We ran RPBE on the (001) surface plane of chromium niobium oxide (CrNb14O15) in Pmmm, no. 47 and found that its ΔE_ads of undissociated N2 at the RPBE level is -0.97 eV.